First-principles data

According to PBEsol, the Ni-Ag compound NiAg (Pmma) (ferromagnetic configuration) has a D(E) averaged from about 0.4 eV below to about 0.4 eV above E_F of 1.518 states/eV per atom, a spin polarization P close to the Fermi level of -29.92 % and a maximum local spin moment of 0.285 μB.